Calculated properties

[r²SCAN+rVV10] K3Sc2USe6 (C2/m): energy offset ΔE to the next same-spin valence band = 0.00 eV
[r²SCAN+rVV10] Fr₄KP₄ (No. 8): energy offset ΔE to the next same-spin valence band = 0.56 eV
[r²SCAN+U] Ba₇CuFe₆F₃₄ (No. 12): energy offset ΔE to the next same-spin valence band = 0.68 eV, ΔE to VB top of opposite spin = 0.82 eV
[r2SCAN] ZnPdF₄ (No. 15): energy offset ΔE to the next same-spin valence band = 0.00 eV
[r2SCAN] RbEuPO4 (Pnma): energy offset ΔE to the next same-spin valence band = 0.00 eV
[r²SCAN+U] CuFeF₅ (No. 2): energy offset ΔE to the next same-spin valence band = 0.20 eV
[r²SCAN+rVV10] C2H7CeO8S (P-1): energy offset ΔE to the next same-spin valence band = 0.00 eV
[r²SCAN+rVV10] RbOsOCl₄ (No. 12): energy offset ΔE to the next same-spin valence band = 0.04 eV